Calculated properties

- InHoTe2 (space group R-3m): r2SCAN+rVV10 absorption cross section per particle volume (C_abs/V) for a small sphere immersed in water, 400 to 700 nm 3.4 μm²/μm³, absorption cross section per particle volume (C_abs/V) for a small sphere immersed in water, 700 to 1350 nm 0.14 μm²/μm³